Rb3LuP2 (space group Ibam, No. 72) by r2SCAN+rVV10 => electron occupation of the 4p subshell per rubidium atom 6.0, normalized first moment of the occupied Rb 4p projected density of states about the VBM -12.13 eV, electron occupation of the 5d subshell per lutetium atom 2.0, electron occupation of the 4f subshell per lutetium atom 14, normalized first moment of the occupied Lu 4f projected density of states about the VBM -4.09 eV, electron occupation of the 3p subshell per phosphorus atom 4.4
Sr8N4S (space group F-43m, No. 216) by r2SCAN+rVV10 => electric field gradient V_zz at N -0.77 ×10²¹ V/m², asymmetry parameter of the electric field gradient at N 0.00, size of the N NMR quadrupolar coupling C_Q 0.379 MHz, highest NQR transition frequency for N 0.284 MHz, electric field gradient V_zz at S 0.00 ×10²¹ V/m²
RbNa4Cu3F12 (space group Im-3, No. 204) by r2SCAN => theoretical energy gap E_g in the insulating spin channel 2.53 eV
lutetium tantalate (space group Cmc2_1, No. 36) by HSE06 => formation energy from the elements -3.30 eV atom⁻¹
Ca2Pt4Ga3Bi (space group P-4m2, No. 115) by r2SCAN => bulk resistivity times mean free path along the axis where the product is largest 33.1 ×10⁻¹⁶ Ω m²
CaBi2(O2)(PO4)2 (space group Fdd2, No. 43) by r2SCAN shifted to the HSE06 gap + spin-orbit coupling => long-wavelength refractive index 1.96, ε_inf 3.85, refractive index at 589 nm 2.06, static electronic birefringence 0.073, birefringence (λ = 589 nm) 0.144, direct optical absorption onset E_onset at 1 μm⁻¹ 2.70 eV
Y14Ge4O29F5 (space group P1, No. 1) by r2SCAN shifted to the HSE06 gap => theoretical absorption edge offset above E_g 0.14 eV, direct optical absorption onset E_onset at 10 μm⁻¹ 2.72 eV, direct absorption coefficient at 589 nm 0.00 per μm, ideal solar conversion efficiency of a 0.5 micron thick PV cell without phonon-assisted absorption 16.2 %
NdPaC2 (space group I41/amd) by HSE06 => atomic volume 17.6 A^3/atom
In8Bi2AsP3 (space group Pm) by vdW-DF2 => atomic volume 29.9 A^3/atom
SrPtZn6 (space group P4/mmm, No. 123) by r2SCAN => electron occupation of the 5d subshell per platinum atom 9.5, centre of gravity of the occupied Pt 5d states with respect to the Fermi energy -3.34 eV, electron occupation of the 3d subshell per zinc atom 10, centre of gravity of the occupied Zn 3d states with respect to the Fermi energy -7.38 eV
BaSm2NiO5 (space group Immm, No. 71) by r2SCAN+U => Ba a-axis RMS displacement at 298 K 0.128 angstrom, root mean square displacement (RMSD) of Ba along the crystallographic b axis at 298 K 0.091 angstrom, root mean square atomic displacement (Ba, ∥ c, 298 K) 0.087 angstrom, Sm a-axis RMS displacement at 298 K 0.064 angstrom, root mean square displacement (RMSD) of Sm along the crystallographic b axis at 298 K 0.062 angstrom, root mean square atomic displacement (Sm, ∥ c, 298 K) 0.059 angstrom
Sr3(BO3)2 (space group Pnnm) by r2SCAN => linear pressure coefficient of E_g 49.2 meV/GPa, theoretical bandgap volume deformation potential α_V -4.17 eV, theoretical a_V (lowest direct gap) -4.17 eV, bulk modulus 84.7 GPa